DFT results

K₄Al₃Si₃O₁₂Cl (P-43n) by r2SCAN meta-GGA (remark: signs depend on the cell's orientation) => d14 -0.2 pC/N